Computed values

La8Si7Ge (Cm, No. 8); PET-MAD-S 1.6 (machine-learned potential); volume of the unit cell 821.5 Å³; number of formula units Z 2
Heusler Pd2TiIn; DFT-HSE06; volume of the unit cell 262.9 Å³; number of formula units Z 4
Th3V4O16 (P2_1, No. 4); DFT-r2SCAN; volume of the unit cell (Z = 2) 621.0 Å³; volume per atom 13.50 Å³
NiRh4Bi5 (Cmcm); r2SCAN+rVV10; volume of the unit cell (Z = 4) 783.2 Å³
MgNiO2 (P-6m2, No. 187); rigid-ion Morse (force field); volume of the unit cell 44.50 Å³; number of formula units Z 1
WF3 (C2/m, No. 12); rVV10; volume of the unit cell 195.1 Å³; number of formula units Z 4
Z-phase TaCrN (P4/nmm); r2SCAN-L; volume of the unit cell (6 atoms) 66.66 Å³
Na4PtO4 (I4/m); r2SCAN+rVV10; volume of the unit cell 230.6 Å³; number of formula units Z 2
Ba5Se4Te (I4/m, No. 87); r2SCAN+rVV10; volume of the unit cell 750.0 Å³; number of formula units Z 2
C12H16Cl2AuN4O2 (P-1, No. 2); rVV10; volume of the unit cell (37 atoms) 371.2 Å³; volume per atom 10.03 Å³
Pb3SeTe2 (P-3m1, No. 164); optB88-vdW; volume of the unit cell (Z = 1) 203.6 Å³
NaAg2BiCl6 (R3, No. 146); PET-OMat-S (machine-learned potential); volume of the unit cell (hexagonal axes) 812.8 Å³; number of atoms in the cell 30; volume per atom 27.09 Å³
Na2LiCuTe2 (P-4m2, No. 115); DFT-r2SCAN; volume of the unit cell 140.3 Å³; number of formula units Z 1
Al3P3As8 (P-6); PET-OMat-S (machine-learned potential); volume of the unit cell 366.3 Å³; number of atoms in the cell 14; volume per atom 26.17 Å³
Rb2Na3Lu5O10 (R-3m); DFT-r2SCAN; volume of the unit cell (hexagonal axes) 862.2 Å³; number of formula units Z 3
VO2 (I4_1/amd, No. 141); DFT-PBEsol (remark: doubtful); volume of the unit cell (Z = 4) 128.7 Å³; volume per atom 10.73 Å³